First-principles data

| Crystal | Symmetry | Functional | Result |
|---|---|---|---|
| NiPdS4 | C2/c | r²SCAN+rVV10 | average phonon frequency 249 cm-1; equivalent Debye temperature for the first phonon frequency moment 477 K; widest gap in the phonon density of states 42 cm-1; zero-point vibrational energy 46.3 meV atom⁻¹; gravimetric heat capacity at constant volume (298 K) 0.443 kJ/(kg K) |
| SnBSe3 | P1 | r²SCAN+rVV10 | Sn-projected mean phonon frequency 93 cm-1; B-projected mean phonon frequency 555 cm-1; Se-projected mean phonon frequency 155 cm-1 |
| Zr5Pb3Se | P63/mcm | r2SCAN | Zr-projected mean phonon frequency 150 cm-1; Pb-projected mean phonon frequency 99 cm-1; Se-projected mean phonon frequency 165 cm-1 |
| ZnNiGeO4 | P4122 | r²SCAN+U | Zn-projected mean phonon frequency 190 cm-1; Ni-projected mean phonon frequency 245 cm-1; Ge-projected mean phonon frequency 283 cm-1; O-projected mean phonon frequency 494 cm-1 |